- VNb2N3 [Cm], on the lattice of TaNb2N3: HISS calculated electronic band gap 0.00 eV
- scheelite-type lutetium orthovanadate [No. 88], at T = 300 K: r²SCAN a-axis phonon thermal conductivity κph 6.7 W m-1 K-1, lattice thermal conductivity κl in the b direction 6.7 W m-1 K-1, c-axis phonon thermal conductivity kph 5.4 W m-1 K-1; vs measured: LuVO4 (I41/amd): thermal conductivity 8 W/(m K) (single crystal, along c, undoped, approximate literature average); LuVO4 (zircon type, I41/amd): thermal conductivity 9.77 W/(m K) (along c)